| Crystal | Space group | Case | Theory | Result | measured |
|---|---|---|---|---|---|
| palladium | - | -1.2% uniaxial strain along [001] | GGA-PBEsol | electron-phonon resistivity at 300 K 8.2 uOhm cm | unstrained Pd (Fm-3m): resistivity = 10.8 μΩ cm (293 K) |
| monoclinic VNa$_{2}$KO$_{4}$ | P2$_{1}$/m | - | r²SCAN | mass density 2.72 g cm⁻³; cohesive energy per atom 4.72 eV atom⁻¹ | - |